Simulation summary

Pd11SiIn4 in Cm, close pair; HSE12s; density of states within about 0.4 eV of the Fermi level: 0.265 states/eV per atom
Rh2SbAs in Pmn2_1, orthorhombic; r2SCAN; resistivity times mean free path along worst axis: 36.9 ×10⁻¹⁶ Ω m²
Li3CaCuN2 in Imma, orthorhombic; HSE06; computed band gap: 1.13 eV
GaTi4Se8 in F-43m, cubic; HSE06; sizes of the largest moments within atomic spheres (Ti): 0.68 μB
NaBa3IrO6 in R-3c, rhombohedral; HSE06; sizes of the largest moments within atomic spheres (Ir): 0.90 μB; sizes of the largest moments within atomic spheres (O): 0.18 μB
Sc4Nb4SnGe3 in I4mm, tetragonal; HISS+SOC (remark: doubtful: the cell and its end members may not have kept one structure); energy of mixing from ScNbGe and ScNbSn in the P4/nmm structure: 18.47 meV/atom
NaUO2(BO3) in Pbcm; r2SCAN; field gradient Vzz (B): 3.03 ×10²¹ V/m²; field gradient's asymmetry (B): 0.17; quadrupole coupling size (B): 2.98 MHz; highest NQR line (B): 1.50 MHz
CmS2Br2 in C2/m, monoclinic; r²SCAN+rVV10; formation energy: -1.39 eV/atom
ScMg2Ru in P4mm, tetragonal, 99Ru Mössbauer spectrum; r2SCAN; isomer shift against Ru metal (Ru): -0.24 mm/s; quadrupole coupling (Ru): 0.62 mm/s; field gradient Vzz (Ru): 7.97 ×10²¹ V/m²; field gradient's asymmetry (Ru): 0.00
Pt4Ni3PdAu4Al4 in I4mm, tetragonal; r2SCAN; density: 14.13 g/cm³; mean distance to the nearest neighbour: 2.559 Å; lattice constant a: 5.739 Å; lattice constant c: 13.97 Å; mean distance from the Al site to its 12 nearest neighbours: 2.645 Å
Zn6Se2TeS3 in P1, triclinic; PBEsol; computed band gap: 1.34 eV
Ta5Ga in Cmmm, orthorhombic; r2SCAN; interband ε2 (3 eV): 16; interband ε2 (5 eV): 15
Ca6SnSiO2 in Fm-3m, cubic; MS1; hole mass (harmonic mean over directions): 0.079 m_e; energy of mixing from Ca3SiO and Ca3SnO in the Imma structure: 8.072 meV/atom
OsOBrCl in Imm2, orthorhombic; r²SCAN+rVV10 shifted to the HSE06 gap; refractive index at 589 nm (along a): 2.57; refractive index at 589 nm (along b): 6.17; refractive index at 589 nm (along c): 2.33
amorphous Zr51Si29N20; r2SCAN (remark: a learned potential made the glass; not converged); thermopower at 300 K: -3.2 μV/K
Ti2Co6B in Fm-3m, cubic; r2SCAN; bulk modulus: 229 GPa